Simulation summary

BaMnF5 (C2/c) was studied in r2SCAN+U, where its hole eff. mass (c direction) equals 1.1 m_0 and its m_h* (∥ b) equals 46 m_0.
Within r2SCAN, BaCu2O3 (Cmmm) is found to have an a-axis hole mass m_h,a of 0.64 m_0 and a m_h* (∥ b) of 1.9 m_0.
LiPbVO4 (P2_1/m, no. 11) was studied in r2SCAN+rVV10, where its m* of holes at 18° from the normal to (001) equals 2.1 m_0, its m_h* (∥ b) equals 3.7 m_0 and its hole effective mass m_h* at 18° from [100] equals 7.0 m_0.
Within r2SCAN+rVV10, LaYH2Cl4 (P-6m2) is found to have a basal-plane hole effective mass of 3.3 m_0.
Ag2RuBr4F2 (C2/m) was studied in r2SCAN+rVV10, where its m_h* (∥ b) equals 1.4 m_0, its m_h at 13° to the (100) plane normal equals 5.8 m_0 and its hole effective mass at 13° from the c axis equals 29 m_0.
TlAgTeBr6 (P312) was studied in r2SCAN+rVV10, where its basal-plane hole effective mass equals 1.9 m_0 and its hole eff. mass (c direction) equals 1.1 m_0.
Within r2SCAN, Cs2Cr2O7 (C2/c) is found to have a hole eff. mass (c direction) of 26 m_0 and a m_h* (∥ b) of 36 m_0.
C8H6Cu2I2N2 (P2_1/c, no. 14) was studied in r2SCAN+rVV10, where its a-axis hole mass m_h,a equals 1.9 m_0.
Cu2MgV2O8 (P21/c) was studied in r2SCAN, where its hole mass m_h at 10 degrees from [10−1] equals 7.9 m_0, its hole mass m_h at 22 degrees from [101] equals 12 m_0 and its m_h* (∥ b) equals 14 m_0.
C32H30Fe2N4O2 (P-1) was studied in r2SCAN+rVV10, where its hole mass m_h at 14 degrees from [10−1] equals 42 m_0.
SrCaB5O9Cl·H2O (P1) was studied in r2SCAN, where its hole mass m_h at 16 degrees from [1−1−1] equals 2.0 m_0, its hole mass m_h at 19 degrees from [11−1] equals 8.1 m_0 and its hole mass m_h at 23 degrees from [1−11] equals 27 m_0.
Sr5V3O12Br (P6_3/m, no. 176) was studied in r2SCAN, where its basal-plane hole effective mass equals 10 m_0 and its hole eff. mass (c direction) equals 2.0 m_0.
BaSm2NiO5 (Immm, no. 71) was studied in r2SCAN+U, where its a-axis hole mass m_h,a equals 0.76 m_0, its hole eff. mass (c direction) equals 4.1 m_0 and its m_h* (∥ b) equals 12 m_0.
ordered Cs0.5Rb0.5CoBr4 (P-1, no. 2) was studied in r2SCAN+U+rVV10, where its hole mass m_h at 13 degrees from [1−11] equals 3.6 m_0, its hole mass m_h at 23 degrees from [011] equals 9.0 m_0 and its hole mass m_h at 24 degrees from [110] equals 11 m_0.
BaHgOsO6 (C2, no. 5) was studied in r2SCAN, where its hole effective mass m_h* at 2° from [100] equals 2.6 m_0, its m_h* (∥ b) equals 6.8 m_0 and its m* of holes at 2° from the normal to (001) equals 43 m_0.
ordered CaTe0.5Se0.5 (R-3m, no. 166) was studied in r2SCAN+rVV10, where its basal-plane hole effective mass equals 0.51 m_0 and its hole eff. mass (c direction) equals 0.97 m_0.